Simulation summary

Mn2PtGe in P4/mmm, no. 123 by DFT (r2SCAN) -> theoretical bandgap 0.00 eV
Zr3RhNi2 in P4/mmm, no. 123 by r2SCAN+rVV10 -> V/N 16.6 A^3/atom
PaOI3 (102) surface in Pnma, no. 62 by r2SCAN+rVV10 -> surface energy γ 0.12 J/m2
Sr2YRh4Sb3 in P-4m2, no. 115 by DFT (r2SCAN) -> interband ε_2 averaged over 800–2500 nm 26
2H-AlN, Si–O defect pair (Si_Al–O_N) by PBE0 -> (2+/0) defect level above the top of the valence band 4.20 eV, (0/−) defect level above the top of the valence band 5.96 eV
C16H16NOP in P21, no. 4 by r2SCAN+rVV10 -> theoretical bandgap 3.30 eV
PNH2F2 in P21/c, no. 14 by hybrid DFT (HSE06) -> theoretical bandgap 5.78 eV
SrAg2SiSe2S2 in C2 by DFT (r2SCAN) (remark: signs depend on the cell's orientation) -> ionic contribution to the Pockels coefficient r43 -2.39 pm/V, ionic contribution to the Pockels coefficient r32 -2.09 pm/V, ionic contribution to the Pockels coefficient r12 1.36 pm/V, ionic contribution to the Pockels coefficient r61 1.47 pm/V, ionic contribution to the Pockels coefficient r41 0.60 pm/V, ionic contribution to the Pockels coefficient r63 -0.91 pm/V
NdSmO2(O2) in Cm by DFT (r2SCAN) -> O–O nearest-neighbor distance 1.49 angstrom, nearest-neighbour Sm–O distance 2.32 angstrom, nearest-neighbour Nd–O distance 2.34 angstrom
natisite-type Na2TiGeO5 (001) surface, half a plane of Na termination above O, from the bulk band edges by DFT (r2SCAN) -> surface ionisation energy 3.61 eV
Tl6UO12 in R-3 by DFT (r2SCAN) -> energy above the convex hull 5 meV/atom, cohesive energy 4.03 eV/atom, density 10.18 g/cm3, E_form (SOC) -1.277 eV/atom
SrPd3Au9 in C2/m by DFT (r2SCAN) -> interband ε_2 at 3 eV 11, interband ε_2 at 5 eV 5.1